First-principles data

Si5C3SnGe (space group Cm, No. 8) / r2SCAN meta-GGA (remark: doubtful: the cell and its end members may not have kept one structure) / E_mix (ref. Si5C3Ge2 and Si5C3Sn2, both Imm2) 20.67 meV per atom